DFT results

| Formula | System | Functional | Cubic forces at classical thermal displacements percent of harmonic | Four phonon percent of heat carrying phonons scattering | Tunnelling percent of conductivity |
|---|---|---|---|---|---|
| hafnium nickel tin half-Heusler | evaluated at temperature T = 600 K | r²SCAN | 17 | 7 | 1 |